{"formula": "hexagonal CaGe6Mn6", "sg": "P6/mmm, No. 191", "xc": "DFT-r2SCAN", "volume magnetization μ0M [T]": 0.84, "electron spin polarisation at εF [%]": -55}